Compound	Space group	Theory	Result
NaZr2AsTe2	R-3m	r2SCAN+rVV10	mean Bader charge (Na) 0.84 e; mean Bader charge (Zr) 1.65 e; mean Bader charge (As) -1.80 e; mean Bader charge (Te) -1.17 e
MgTi2O5	P21	DFT-r2SCAN	mean Bader charge (Mg) 1.77 e; mean Bader charge (Ti) 2.34 e; mean Bader charge (O) -1.29 e
La4Ir3	C2/m	DFT-r2SCAN	mean Bader charge (La) 1.29 e; mean Bader charge (Ir) -1.72 e
AgMoTeO6	P-31c	DFT-r2SCAN	mean Bader charge (Ag) 0.83 e; mean Bader charge (Mo) 2.62 e; mean Bader charge (Te) 3.28 e; mean Bader charge (O) -1.12 e
YNi3Co4O12	Im-3	r2SCAN+U	mean Bader charge (Y) 2.26 e; mean Bader charge (Ni) 1.47 e; mean Bader charge (Co) 1.56 e; mean Bader charge (O) -1.08 e
ErAgS2	I41md	DFT-r2SCAN	mean Bader charge (Ag) 0.46 e; mean Bader charge (Er) 1.99 e; mean Bader charge (S) -1.23 e
Ca2Pd6InB	C2/m	DFT-r2SCAN	mean Bader charge (Ca) 1.44 e; mean Bader charge (Pd) -0.56 e; mean Bader charge (In) 0.25 e; mean Bader charge (B) 0.24 e
CmSF	P4/nmm	DFT-r2SCAN	mean Bader charge (Cm) 2.05 e; mean Bader charge (S) -1.23 e; mean Bader charge (F) -0.82 e
NbNi15Ge4	P4/mmm	DFT-r2SCAN	mean Bader charge (Nb) 1.29 e; mean Bader charge (Ni) -0.14 e; mean Bader charge (Ge) 0.20 e
Hf7S12	P-1	DFT-r2SCAN	mean Bader charge (Hf) 2.09 e; mean Bader charge (S) -1.22 e
Ba2Mg5In3	Ibam	DFT-r2SCAN	mean Bader charge (Ba) 1.19 e; mean Bader charge (Mg) 0.89 e; mean Bader charge (In) -2.28 e
Chevrel phase CaMo6Se8	-	DFT-r2SCAN	mean Bader charge (Ca) 1.55 e; mean Bader charge (Mo) 0.84 e; mean Bader charge (Se) -0.83 e
K3PS4	Pnma	r2SCAN+rVV10	mean Bader charge (K) 0.83 e; mean Bader charge (P) 1.59 e; mean Bader charge (S) -1.02 e
TlRhNpSe3	Cmcm	r2SCAN+rVV10	mean Bader charge (Tl) 0.54 e; mean Bader charge (Rh) -0.04 e; mean Bader charge (Np) 1.76 e; mean Bader charge (Se) -0.75 e
VRuIr2	Ama2	DFT-r2SCAN	mean Bader charge (V) 1.31 e; mean Bader charge (Ru) -0.13 e; mean Bader charge (Ir) -0.59 e
Sr3N2	R-3	DFT-r2SCAN	mean Bader charge (Sr) 1.34 e; mean Bader charge (N) -2.01 e